First-principles data

Task: estimate the r2SCAN + SOC result for Na₂ZnGe (sodium zinc germanide) (Cmcm, no. 63) (remark: The undoped crystal's own electrons and holes change the coefficient by 10 μV/K or more up to 10²⁰ per cm³ at 300 K, up to 10²⁰ at 600 K and up to 10²⁰ at 900 K, and the second set's often at heavier doping and lower temperature too. Those values, of which some even have their sign reversed, hang on the overlap, and on giving electrons and holes the same relaxation time. r2SCAN can close a real gap. HSE06 gives these bands no gap).
Answer: undoped thermopower at 300 K with ∇T along a 27 uV/K, undoped thermopower at 600 K with ∇T along a 49 uV/K, undoped thermopower at 900 K with ∇T along a 68 uV/K, b-axis Seebeck coefficient αb (undoped, T = 300 K) -37 uV/K, b-axis Seebeck coefficient αb (undoped, T = 600 K) -30 uV/K and b-axis Seebeck coefficient αb (undoped, T = 900 K) 0 uV/K

Q: What does DFT-r2SCAN give for MnPd₂As (manganese palladium arsenide) (Fm3̄m, no. 225)?
A: The unscreened plasma frequency is 5.18 eV, the square root of the mean-square Fermi velocity is 6.30 ×10⁵ m/s, the ρ0 × λ is 12.3 ×10⁻¹⁶ Ω m² and the current spin polarisation P is 29 %.

Q: What does DFT-r2SCAN give for In₂GeS₄ (Pnma, no. 62) (at 600 K)?
A: The intragrain lattice thermal conductivity along a for a grain size of 100 nm is 0.50 W/m·K, the phonon thermal conductivity in the b direction inside one 100 nm grain is 1.7 W/m·K and the phonon thermal conductivity in the c direction inside one 100 nm grain is 0.77 W/m·K.

Q: What does DFT-HSE06 give for YTiNbMo2O12 (Cm)?
A: The calculated minimum direct energy gap is 3.89 eV.

Q: What does DFT-r2SCAN give for intermetallic Zr₃Rh₂Ga₄ (P6̄, no. 174)?
A: The Zr 4d PDOS at EF (states/eV/Zr atom) is 0.66, the Rh 4d PDOS at EF (states/eV/Rh atom) is 0.25, the Ga 4s PDOS at EF (states/eV/Ga atom) is 0.018 and the Ga 4p PDOS at EF (states/eV/Ga atom) is 0.23.

Q: What does DFT-r2SCAN give for ScSi/Si (111)?
A: The interface energy is 1.04 J/m^2.

Q: What does r2SCAN + SOC give for n-type conduction in xenotime YPO₄?
A: The 300 K Seebeck coefficient when doped to 1e+18 carriers per cubic centimeter is -685 uV/K, the 300 K Seebeck coefficient when doped to 1e+19 carriers per cubic centimeter is -487 uV/K, the 300 K Seebeck coefficient when doped to 1e+20 carriers per cubic centimeter is -292 uV/K and the 300 K Seebeck coefficient when doped to 1e+21 carriers per cubic centimeter is -118 uV/K.

Task: estimate the DFT-r2SCAN result for Zn2MnWN4 (I-42m).
Answer: calculated minimum direct energy gap 1.64 eV and calculated Eg (with SOC) 1.24 eV

Task: estimate the DFT-PBEsol result for LaLu3S4TeSe (P1) (remark: doubtful).
Answer: hole effective mass (harmonic mean over directions) 0.789 m0

Task: estimate the r2SCAN shifted to the HSE06 gap result for CaGeF6 (R-3).
Answer: threshold energy for direct absorption of 1 per micrometer 9.38 eV, calculated onset energy in excess of the band gap Eg 0.40 eV, threshold energy for direct absorption of 10 per micrometer 9.72 eV, absorption coefficient at 589 nm from direct transitions 0.00 per μm and ideal solar cell efficiency for a 0.5 μm thick absorber with direct absorption only 0.0 %

Q: What does r2SCAN+rVV10 with HSE06 band edges give for antisite Te on the S sublattice in ordered MgTe₀.₇₅S₀.₂₅ (Pmn2₁, no. 31) (in the growth that favours it most)?
A: The formation energy at the VBM for charge state +2 is 0.48 eV, the formation energy at the VBM for charge state +1 is -0.18 eV and the formation energy at the VBM for charge state 0 is -0.05 eV.

Q: What does DFT-r2SCAN give for a (101)-oriented surface of AgCd₂AlS₄ (silver cadmium aluminum sulfide) (I4̄2m, no. 121) (terminated by half a layer of Ag over S)?
A: The surface relaxation Δz of the outer Ag atoms (relative to the slab center, outward positive) is -1.01 Å.